Calculated properties

Formula & Space group & Theory & E_form [eV atom⁻¹] \\
\hline
TaNbC2 & P4/mmm & MACE-MPA-0 (machine-learned potential) & -0.59 \\